Computed values

| formula | space group | functional | incompressibility [GPa] |
|---|---|---|---|
| monoclinic scandium nickel phosphide Sc3Ni7P4 | C2/m, No. 12 | r²SCAN | 175 |
| tetragonal Ba-Mg-In-Al compound Ba2MgIn4Al3 | P-4m2, No. 115 | r²SCAN | 45 |
| Y3MgIn2 | P4/mmm | r²SCAN | 57 |
| orthorhombic copper silver zinc bromide CuAgZnBr4 | P222, No. 16 | PET-OMat-S+D3(BJ) (machine-learned potential) | 24 |